Simulation summary

r2SCAN gives CaZn5 (space group P6/mmm) a resistivity rise at 300 K of 0.35 % per K, a resistivity at 77 K of 2.2 μΩ cm, a resistivity of 8nm wire along best of three axes at 300 K of 17 μΩ cm, a current weighted mean free path at 300 K of 11 nm, a Drude lifetime at 300 K of 10 fs and an electronic thermal conductivity by Wiedemann Franz at 300 K of 60 W/(m K).
r2SCAN gives L12 ScPd$_{3}$ a resistivity rise at 300 K of 0.36 % per K, a resistivity at 77 K of 1.9 μΩ cm, a resistivity of 8nm wire along best of three axes at 300 K of 21 μΩ cm, a current weighted mean free path at 300 K of 16 nm, a Drude lifetime at 300 K of 18 fs and an electronic thermal conductivity by Wiedemann Franz at 300 K of 66 W/(m K).
r2SCAN gives SrAu$_{2}$Al$_{2}$ (space group P4/nmm) a resistivity rise at 300 K of 0.35 % per K, a resistivity at 77 K of 4.7 μΩ cm, a resistivity of 8nm wire along best of three axes at 300 K of 32 μΩ cm, a current weighted mean free path at 300 K of 6.1 nm, a Drude lifetime at 300 K of 8.1 fs and an electronic thermal conductivity by Wiedemann Franz at 300 K of 30 W/(m K).
r2SCAN predicts that Ti$_{3}$S$_{4}$ (space group P6$_{3}$/m) has a resistivity rise at 300 K of 0.40 % per K, a resistivity at 77 K of 6.8 μΩ cm, a resistivity of 8nm wire along best of three axes at 300 K of 94 μΩ cm, a current weighted mean free path at 300 K of 7.0 nm, a Drude lifetime at 300 K of 21 fs and an electronic thermal conductivity by Wiedemann Franz at 300 K of 10 W/(m K).
PBEsol + spin-orbit coupling gives Nb$_{3}$Bi (space group Pm$\bar{3}$n) a resistivity rise at 300 K of 0.37 % per K, a resistivity at 77 K of 12 μΩ cm, a resistivity of 8nm wire along best of three axes at 300 K of 120 μΩ cm, a current weighted mean free path at 300 K of 4.3 nm, a Drude lifetime at 300 K of 12 fs and an electronic thermal conductivity by Wiedemann Franz at 300 K of 8.3 W/(m K).
r2SCAN gives InBi (space group P4/nmm) a resistivity rise at 300 K of 0.34 % per K, a resistivity at 77 K of 11 μΩ cm, a resistivity of 8nm wire along best of three axes at 300 K of 66 μΩ cm, a current weighted mean free path at 300 K of 9.1 nm, a Drude lifetime at 300 K of 9.5 fs and an electronic thermal conductivity by Wiedemann Franz at 300 K of 15 W/(m K).
PBEsol + spin-orbit coupling predicts that ScPdPt$_{2}$ (space group P4/mmm) has a resistivity rise at 300 K of 0.35 % per K, a resistivity at 77 K of 3.4 μΩ cm, a resistivity of 8nm wire along best of three axes at 300 K of 28 μΩ cm, a current weighted mean free path at 300 K of 7.2 nm, a Drude lifetime at 300 K of 14 fs and an electronic thermal conductivity by Wiedemann Franz at 300 K of 37 W/(m K).
r2SCAN gives LaMg$_{2}$Ni (space group Cmcm) a resistivity rise at 300 K of 0.35 % per K, a resistivity at 77 K of 11 μΩ cm, a resistivity of 8nm wire along best of three axes at 300 K of 48 μΩ cm, a current weighted mean free path at 300 K of 4.0 nm, a Drude lifetime at 300 K of 8.7 fs and an electronic thermal conductivity by Wiedemann Franz at 300 K of 13 W/(m K).
r2SCAN gives Nb10Si6C (space group P-31m) a resistivity rise at 300 K of 0.39 % per K, a resistivity at 77 K of 5.4 μΩ cm, a resistivity of 8nm wire along best of three axes at 300 K of 66 μΩ cm, a current weighted mean free path at 300 K of 3.9 nm, a Drude lifetime at 300 K of 9.1 fs and an electronic thermal conductivity by Wiedemann Franz at 300 K of 16 W/(m K).
r2SCAN gives LaFeCoC$_{2}$ (space group I$\bar{4}$m2) a resistivity rise at 300 K of 0.44 % per K, a resistivity at 77 K of 2.0 μΩ cm, a resistivity of 8nm wire along best of three axes at 300 K of 26 μΩ cm, a current weighted mean free path at 300 K of 8.7 nm, a Drude lifetime at 300 K of 18 fs and an electronic thermal conductivity by Wiedemann Franz at 300 K of 40 W/(m K).
r2SCAN gives Ho$_{3}$Pd$_{4}$Ge$_{4}$ (space group Immm) a resistivity rise at 300 K of 0.35 % per K, a resistivity at 77 K of 14 μΩ cm, a resistivity of 8nm wire along best of three axes at 300 K of 68 μΩ cm, a current weighted mean free path at 300 K of 3.4 nm, a Drude lifetime at 300 K of 7.0 fs and an electronic thermal conductivity by Wiedemann Franz at 300 K of 9.9 W/(m K).
r2SCAN predicts that TiAl3 (space group P63/mmc) has a resistivity rise at 300 K of 0.40 % per K, a resistivity at 77 K of 2.2 μΩ cm, a resistivity of 8nm wire along best of three axes at 300 K of 26 μΩ cm, a current weighted mean free path at 300 K of 5.9 nm, a Drude lifetime at 300 K of 10 fs and an electronic thermal conductivity by Wiedemann Franz at 300 K of 32 W/(m K).